Computed values

AcBeCeN$_3$ (space group P2$_1$/m) by DFT-r2SCAN -> E_above_hull 0.0 meV per atom, cohesive energy E$_c$ 5.67 eV atom⁻¹, density ρ 7.54 g/cm^3, formation energy E$_f$ calculated with spin–orbit coupling (SOC) -1.389 eV atom⁻¹
Cs$_2$K$_2$O$_4$Ru (space group C2/m) by DFT-r2SCAN -> E_above_hull 7 meV per atom, cohesive energy E$_c$ 3.68 eV atom⁻¹, density ρ 4.36 g/cm^3